compound; symmetry; system; method; result; lab value
FeNiCu2; I-4m2, tetragonal; -; HSE06 hybrid DFT; calculated energy band gap 0.0 eV; -
Ba2TlPb; P21/m, monoclinic; -; r2SCAN meta-GGA; "energy above the convex hull 0.0 meV atom⁻¹; cohesive energy of the solid 2.92 eV atom⁻¹; density 6.81 g/cm^3; formation enthalpy with spin-orbit coupling -0.717 eV atom⁻¹"; -
lead selenide; P21/m, monoclinic; pressure: 1.5 GPa; DFT (PBEsol); "lattice parameter a 5.950 angstrom; lattice parameter b 4.104 angstrom; lattice constant c 10.01 angstrom; density 7.965 g/cm^3; average nearest-neighbor distance 2.854 angstrom"; PbSe (cubic, Fm-3m) at ambient pressure: density 8.15 g/cm³
Hf4C2AsTe; P-6m2; -; r2SCAN meta-GGA; mean atomic volume 17 Å^3/atom; -